Calculated properties

PBEsol gives Se₄TaTe₂Zr₂ [C2/m] a cell volume V (Z = 2) of 457.0 Å³ and a volume per atom of 25.39 Å³.